First-principles data

Calculations on the (10-10) MgCdTe2 surface in P3m1 (CdTe termination above MgTe, from the bulk band edges) with HSE06 yield a surface EA of 3.9 eV.
Calculations on the (111) iron trialuminide surface in P42/mnm (2 Al termination above Fe, from the bulk band edges) with r²SCAN yield a surface EA of 4.2 eV.
With HSE06, we obtain for the (011) C8H6Br2Cl2CuN4 surface in P21/c (Cl termination above N, half a layer of C2H2, C, Cl and C, from the bulk band edges) a surface EA of 4.1 eV.
Calculations on the (001) surface of Sr2CaWO6 in P21/c (ending in 2 O over CaW, from the bulk band edges) with HSE06 yield a surface EA of 2.2 eV.